| formula | space group | method | result | lab value |
|---|---|---|---|---|
| orthorhombic Cs1 Cu1 La2 S3 Te1 | No. 63 | r2SCAN meta-GGA | density 4.81 g/cm³; energy above competing phases 4 meV/atom; cohesive energy 4.79 eV/atom | - |
| orthorhombic Al1 Dy1 O3 | No. 74 | r2SCAN meta-GGA | density 7.83 g/cm³ | Al1 Dy1 O3 (perovskite, Pnma): density 7.702 g/cm³ (from unit-cell volume) |
| tetragonal Ge2 Th1 V2 | No. 139 | r2SCAN meta-GGA | density 8.45 g/cm³; cohesive energy 5.19 eV/atom; states at Fermi level 0.487 per eV per atom | - |
| orthorhombic Br2 O4 Pb1 | No. 70 | r2SCAN meta-GGA | density 6.04 g/cm³; energy above competing phases 313 meV/atom; cohesive energy 2.57 eV/atom | - |